Calculated properties

compound	space group	theory	volume of the conventional unit cell (4 atoms) [Å³]
trigonal GaCaGeH	P3m1, no. 156	r2SCAN meta-GGA	69.85